First-principles data

According to PET-OMat-S+D3(BJ) (machine-learned potential), Ga4 S1 Se1 Te2 [P3m1, #156] has a unit cell volume (8 atoms) of 211.6 Å³ and a volume per atom of 26.45 Å³. According to r2SCAN, Ge3 O8 Si1 [P1, #1] has a volume of the conventional unit cell (12 atoms) of 200.3 Å³. At the r2SCAN level, MgHf5Pd6 [Immm] shows a unit cell volume (24 atoms) of 433.9 Å³. According to SevenNet-0 (machine-learned potential), PbSiGe2 [R3m] (remark: doubtful: it relaxed to a cell whose proportions differ from the given one's by over 8%) has a cell volume V (hexagonal axes) of 332.4 Å³ and a number of formula units Z of 3. At the r2SCAN+rVV10 level, Ca2 Ge2 Sn1 [P4/mbm, #127] shows a unit-cell volume of 241.6 Å³ and a number of atoms in the cell of 10. According to r2SCAN, Cs2NaCrF6 [Fm-3m] has a unit cell volume of 654.1 Å³ and a number of formula units Z of 4. According to PET-OMat-S (machine-learned potential), Ga1 N2 Y1 [P3m1, #156] has a cell volume (Z = 1) of 60.62 Å³. According to PBEsol, Cd2 K2 S1 Te2 [C2/m, #12] has a unit cell volume (14 atoms) of 454.5 Å³. At the r2SCAN level, F4 Li1 Mg1 Tl1 [I4mm, #107] shows a unit cell volume of 214.3 Å³, a number of formula units Z of 2 and a volume per atom of 15.31 Å³. According to PET-OMat-S (machine-learned potential), Al2 Ga1 N6 Y3 [P3m1, #156] has a unit cell volume (Z = 2) of 351.4 Å³ and a volume per atom of 14.64 Å³. According to PET-OMAD-S (machine-learned potential), Cd2 Se1 Te2 Zn1 [P3m1, #156] has a unit cell volume (Z = 2) of 361.1 Å³. At the r2SCAN-L level, Z phase (TaCrN) shows a unit cell volume of 66.66 Å³ and a number of formula units Z of 2.